Simulation summary

CaIn2PdPt (space group P4/nmm, No. 129) by r2SCAN => mean atoms-in-molecules (AIM) basin volume for Ca 14.8 Å3, mean atoms-in-molecules (AIM) basin volume for Pd 23.4 Å3, mean atoms-in-molecules (AIM) basin volume for Pt 29.8 Å3, mean atoms-in-molecules (AIM) basin volume for In 21.0 Å3
LuNbO6Sr2 (space group P2_1/c, No. 14), at 600 K by r2SCAN => median phonon mean free path for heat conduction 8.7 nm, median group velocity vg of the heat carriers 2.8 km/s, median τph (heat carriers) 2.9 ps
Ca6GeO8 (space group Fm-3m, No. 225), at 600 K by r2SCAN => phonon frequency below which 50% of the heat is carried for a grain size of 100 nm 99 cm^-1, phonon frequency below which 90% of the heat is carried for a grain size of 100 nm 272 cm^-1
Ta2VC2 (space group C2/m) by r2SCAN => imaginary part of the interband dielectric function at 3 eV 15, imaginary part of the interband dielectric function at 5 eV 11
GeO4Ti (space group I-4m2, No. 119), (112) surface plane, terminated by 2 O, with TiGe beneath, from the bulk band edges by HSE06 => surface ionisation energy 9.24 eV
GaAlF6 (space group R-3), Ga vacancy, in the growth that favours it most by r²SCAN with HSE06 band edges => formation energy at the VBM for charge state +2 4.75 eV, formation energy at the VBM for charge state 0 7.21 eV, formation energy at the VBM for charge state -1 10.15 eV, formation energy at the VBM for charge state -2 12.73 eV, formation energy at the VBM for charge state -3 19.00 eV
In4Mg7Sr3 (space group C2/m, No. 12) by r2SCAN => K0 36 GPa
AlB4BiGa2O12 (space group C2, No. 5) by r2SCAN => per-atom electron population of the occupied Bi(6s) states 1.9, bismuth 6s band centre (filled states only, valence band top at zero) -8.14 eV, per-atom electron population of the occupied Bi(6p) states 1.2, bismuth 6p band centre (filled states only, valence band top at zero) -4.32 eV, per-atom electron population of the occupied Ga(4s) states 0.5, gallium 4s band centre (filled states only, valence band top at zero) -7.14 eV
Ba4ZnTiTa2O12 (space group I41/amd) by r2SCAN => basal-plane hole effective mass 0.53 m_0
Cd5PbSe4Te2 (space group P3m1, No. 156) by HSE06 => calculated minimum vertical band gap 1.104 eV
Cu2Se2TeZr (space group C2/m, No. 12), free carriers (electrons) by r²SCAN + SOC (remark: The undoped crystal's own electrons and holes change the coefficient by 10 μV/K or more up to 10¹⁸ per cm³ at 300 K, up to 10¹⁹ at 600 K and up to 10²⁰ at 900 K, and the second set's often at heavier doping and lower temperature too. Those values, of which some even have their sign reversed, hang on the gap, and on giving electrons and holes the same relaxation time. r2SCAN usually makes a gap too narrow. HSE06 gives these bands a gap of 0.57 eV) => peak τ-scaled power factor σS²/τ at room temperature under the constraint abs(S) ≥ 100 μV K⁻¹ 5.9 ×10¹⁰ W/(m K² s)
Y4CuIn (space group P21/m) by r2SCAN => reflectance at a wavelength of 450 nm 45 %, reflectance at a wavelength of 550 nm 52 %, reflectance at a wavelength of 633 nm 53 %, reflectance at a wavelength of 650 nm 53 %
L-FMg2N, Li(Mg), in the growth that favours it most by r²SCAN with HSE06 band edges (remark: further charges may be stable) => defect formation energy at mid-gap 1.41 eV
Cs5TcO4F2 (space group Amm2) by r²SCAN+rVV10 => per-atom electron population of the occupied F(2p) states 5.8, fluorine 2p band centre (filled states only, valence band top at zero) -4.75 eV
Pd8SiZn2 (space group Immm, No. 71) by r2SCAN => electric field gradient (EFG) Vzz at zinc nuclei -1.03 ×10²¹ V/m², electric field gradient asymmetry η at the zinc nucleus 0.13, Zn quadrupolar coupling constant CQ (absolute value) 3.03 MHz, highest nuclear quadrupole resonance frequency of zinc 0.906 MHz, electric field gradient (EFG) Vzz at silicon nuclei 3.97 ×10²¹ V/m², electric field gradient asymmetry η at the silicon nucleus 0.24
COTi2 (space group P-3m1, No. 164) by PBEsol+DMFT => largest paramagnetic-state d-shell local moment at long times 0.298 Bohr magnetons, largest equal-time local magnetic moment of any d shell 1.555 Bohr magnetons, effective mass enhancement 1.309
CuRhZr (space group Cmcm, No. 63) by r2SCAN => per-atom electron population of the occupied Zr(4d) states 2.9, mean energy of the filled zirconium 4d states measured from the Fermi level -2.54 eV, per-atom electron population of the occupied Rh(4d) states 8.4, mean energy of the filled rhodium 4d states measured from the Fermi level -2.93 eV, per-atom electron population of the occupied Cu(3d) states 9.7, mean energy of the filled copper 3d states measured from the Fermi level -2.99 eV
Au3Ca2Cd2Pd (space group P3m1, No. 156) by PBEsol => density of states within about 0.2 eV of the Fermi energy 0.379 states/eV per atom, modulus of rigidity (Hill average) 24.70 GPa, VRH Young's modulus 67.29 GPa, elastic modulus C11 120.5 GPa, elastic modulus C12 81.24 GPa, elastic modulus C13 54.32 GPa
TiHf2Ga (space group P4/mmm) by r2SCAN => ΔHf -0.27 eV per atom
Li2O6SiTe (space group R3, No. 146) by PBEsol (remark: without LO-TO splitting) => highest phonon wavenumber at q = 0 (without LO–TO splitting) 713 cm^-1
CeLaN4Y2 (space group P2/m, No. 10) by r2SCAN => bulk resistivity times mean free path along the axis where the product is largest 51.0 ×10⁻¹⁶ Ω m²
Ni5O8 (space group Imm2, No. 44) by r²SCAN+U => E_hull 114 meV atom⁻¹, ρ_calc 5.34 g/cc
F4MgNi (space group I4_1md, No. 109) by r²SCAN+U => mean force-constant self-term for Mg 194 N/m, mean force-constant self-term for Ni 242 N/m, mean force-constant self-term for F 131 N/m
Br2LaS2Sb (space group P2_1/c, No. 14), F(S), site 4e at 0.16 0.07 0.81 by DD-RSH-CAM => (+/0) level relative to the valence band maximum 1.88 eV, (+/0) level's depth below the conduction band minimum 1.61 eV